Crystal, Symmetry, System, Functional, Remark, Result
Hf2Pd on 3C-SiC(110), -, -, r²SCAN with HSE06 band edges, this method failed its lab check, n-type SBH 0.48 eV; p-type SBH 1.75 eV
FeGaGe2, I4/mmm, -, DFT (r2SCAN), -, highest magnetic moment on any atom 2.24 μ_B; spontaneous magnetization 0.00 T; Fermi-level spin polarization magnitude 0.00 %; energy change from FM to the most stable non-FM ordering -103 meV per magnetic atom
film of NaN3(01-12) (R-3m) on SrO2(001) (I4/mmm), -, -, r²SCAN+rVV10 with HSE06 band edges, -, Ev(NaN3) - Ev(SrO2) -0.23 eV; Ec(NaN3) - Ec(SrO2) 0.30 eV
film of WC(10-10) (P-6m2) on LaPd3(110) (Pm-3m), -, -, r²SCAN+rVV10, -, work of interfacial separation 3.67 J/m2; closest atomic contact across the interface 1.97 angstrom; contact potential 1.26 eV
Mn3VO8, Cmc21, -, r²SCAN+U shifted to the HSE06 gap, -, long-wavelength refractive index 2.59; electronic contribution to the dielectric constant 6.69; real part of the complex refractive index at 589 nm 2.87; long-wavelength birefringence 0.140; 589 nm birefringence 0.298; absorption threshold for vertical transitions at α = 1 μm⁻¹ 2.29 eV
monoclinic HfO2, P21/c, Ca–C defect pair (Ca_{Hf}–C_{O}), DFT (r2SCAN), the host may rearrange around C_O–Ca_Hf(+4), charge-state transition level (4+/2+) referenced to the VBM 1.64 eV
melilite-type Pr2Be2GeO7, -, at T = 600 K, DFT (r2SCAN), -, force from third-order IFCs as % of that from second-order IFCs at classical thermal displacements 22; four-phonon percentage of the total scattering rate of heat-carrying phonons 8; off-diagonal contribution to lattice thermal conductivity in percent 15
TiPd5Pt6, Immm, -, DFT (r2SCAN), -, L* value 87; colour parameter a* 0.00; yellowness (b*) 2; metric chroma C*ab 2
a-SiZrBOx (Si:Zr:B = 77:14:9), -, -, DFT (r2SCAN), a learned potential made the glass, static k value 4.786
Sn2Ge5Si, R3m, -, DFT (r2SCAN), -, frequency of the lowest Γ-point optical mode (negative values denote imaginary frequencies) 35.56 cm⁻¹
Ti2CrIr2NiGa2, P-4m2, -, DFT (PBEsol), -, atomic volume 13.4 A^3/atom
BaTiO3, Amm2, "N on O's site, site 4e at 0.5 0.24 0.27", r²SCAN with HSE06 band edges, "By its imaginary polar vibration the perfect crystal would distort at 0 K, and these numbers are for the undistorted form", number of unpaired electrons (q = +3) 0.00; number of unpaired electrons (q = +2) 1; number of unpaired electrons (q = +1) 0.00; number of unpaired electrons (q = -1) 0.00
Fe2Zn, Immm, (015) surface plane, DFT (r2SCAN), -, γ_surf 1.96 J/m2
BaTi4O9, Pmmn, small electron polaron, DFT (r2SCAN), -, E_trap 0.24 eV; Ec − Et 0.96 eV; lattice distortion energy 0.72 eV; barrier height for site-to-site hopping 0.05 eV
SrLi4Ge3, P4/mmm, -, r²SCAN+D3(BJ), -, ΔHf -0.36 eV atom⁻¹
TlSrVO4, P212121, at T = 300 K, DFT (r2SCAN), -, force from third-order IFCs as % of that from second-order IFCs at classical thermal displacements 15; four-phonon percentage of the total scattering rate of heat-carrying phonons 13; off-diagonal contribution to lattice thermal conductivity in percent 35
Co9AgCu2, P-1, -, DFT (PBEsol), -, magnetization M 1.24 μB per atom
LaZn on 3C-SiC(110), -, -, DFT (r2SCAN), -, interface energy per unit area 1.51 J/m2
Cs2Sr2IrO6, C2/m, -, DFT (r2SCAN), -, atomic volume 19.9 A^3/atom
HfZr5Ga3, P63/mcm, -, DFT (r2SCAN), -, atomic volume 19.8 A^3/atom
Ca2Ti3O8, C2/m, "Nb on the Ti site, Wyckoff position 4h (0, 0.27, 0.5)", r²SCAN with HSE06 band edges, further charges may be stable, "zero-phonon line for hole capture in charge state 0 3.62 eV; Franck–Condon relaxation energy on hole trapping by the 0 charge state 0.97 eV; mean phonon energy ħω for hole capture at q = 0 68 meV; Huang–Rhys factor S (lower bound, hole capture, q = 0) 14.4; ΔEb (classical, nonradiative hole capture, q = 0) 1.79 eV; emission maximum assuming radiative hole capture by a center of charge 0 2.64 eV"
Ti4O7, P1, -, r²SCAN+U, -, average phonon frequency of the Ti atoms 289 cm⁻¹; average phonon frequency of the O atoms 428 cm⁻¹
GaAl4N2P3, I-4m2, -, hybrid DFT (HSE06), -, CBM effective mass 0.18 m0
La3Ru2Sn3, C2/m, -, DFT (r2SCAN), -, second-order elastic constant C11 97.6 GPa; second-order elastic constant C12 54.0 GPa; second-order elastic constant C13 32.3 GPa; second-order elastic constant C22 147 GPa; second-order elastic constant C23 36.9 GPa; second-order elastic constant C33 145 GPa
TiV2C2, Immm, -, DFT (r2SCAN), -, rigidity modulus 149 GPa; modulus of elasticity in tension 363 GPa; transverse contraction ratio 0.22; density 5.22 g/cm3; bulk modulus 210 GPa; universal elastic anisotropy index 0.74
amorphous Ga62Zn38 oxide, -, -, r²SCAN+rVV10, a learned potential made the glass; this method failed its lab check; its conductivities tend to be low, harmonic (Allen-Feldman) thermal conductivity at 100 K 0.471 W m-1 K-1; harmonic (Allen-Feldman) thermal conductivity at 150 K 0.608 W m-1 K-1; harmonic (Allen-Feldman) thermal conductivity at 200 K 0.697 W m-1 K-1; harmonic (Allen-Feldman) thermal conductivity at 250 K 0.757 W m-1 K-1; harmonic (Allen-Feldman) thermal conductivity at 400 K 0.850 W m-1 K-1; harmonic (Allen-Feldman) thermal conductivity at 500 K 0.879 W m-1 K-1
FeRh6Al5, Cmmm, -, DFT (r2SCAN), -, ΔHf -1.02 eV atom⁻¹
CsLiMg3Bi2Se, Aem2, -, r²SCAN+rVV10, -, magnetization M 0.00 μB per atom
Ba2FeSnO6, Fm-3m, -, hybrid DFT (HSE06), -, computed Eg 0.00 eV
SnO/WSi2N4 vdW heterojunction, -, -, HSE06 with r²SCAN's spin-orbit shift, -, computed band gap of WSi2N4 2.73 eV; computed band gap of SnO 3.96 eV
Ba2PtSe, P4/mmm, -, r²SCAN+rVV10 shifted to the HSE06 gap, -, "ordinary refractive index at 589 nm 3.33; n (E ∥ c, λ = 589 nm) 3.41"
Y3ScNi8, R3m, -, DFT (r2SCAN), -, DOS at EF 0.45 per eV per atom